First-principles data

HSE06 with spin–orbit coupling gives free carriers (electrons) in Hg2AgBS4 (Pmn2_1) a Seebeck coefficient S at T = 300 K and doping concentration 1e+18 cm⁻³ of -268 μV/K, a Seebeck coefficient S at T = 300 K and doping concentration 1e+19 cm⁻³ of -103 μV/K and a Seebeck coefficient S at T = 300 K and doping concentration 1e+20 cm⁻³ of -28 μV/K.
HSE06 predicts that the (110) surface of YVO4 (I41/amd) (ending in 2 O over YV, from the bulk band edges) has a surface electron affinity of 4.40 eV.